Computed values

MgCd4Se5 [R3m] / r²SCAN and r²SCAN+rVV10 (remark: signs depend on the cell's orientation) / ionic part of the EO coefficient r33: 0.34 pm/V / ionic part of the EO coefficient r22: -0.56 pm/V / ionic part of the EO coefficient r13: -0.48 pm/V / ionic part of the EO coefficient r51: -0.40 pm/V
In3AsP2 [Cc] / r²SCAN and r²SCAN+rVV10 (remark: signs depend on the cell's orientation) / ionic part of the EO coefficient r33: -1.27 pm/V / ionic part of the EO coefficient r21: -0.88 pm/V / ionic part of the EO coefficient r62: -0.88 pm/V / ionic part of the EO coefficient r11: 0.88 pm/V / ionic part of the EO coefficient r42: 0.62 pm/V / ionic part of the EO coefficient r23: 0.62 pm/V
La3ZnAlS7 [P6_3] / r2SCAN meta-GGA (remark: signs depend on the cell's orientation) / ionic part of the EO coefficient r33: 0.91 pm/V / ionic part of the EO coefficient r13: -0.98 pm/V / ionic part of the EO coefficient r51: 0.01 pm/V / ionic part of the EO coefficient r41: -0.16 pm/V
ZnBeSe2 [Cm] / r2SCAN meta-GGA (remark: signs depend on the cell's orientation) / ionic part of the EO coefficient r11: 0.16 pm/V / ionic part of the EO coefficient r42: -0.11 pm/V / ionic part of the EO coefficient r31: -0.08 pm/V / ionic part of the EO coefficient r23: -0.33 pm/V / ionic part of the EO coefficient r33: 0.04 pm/V / ionic part of the EO coefficient r53: -0.19 pm/V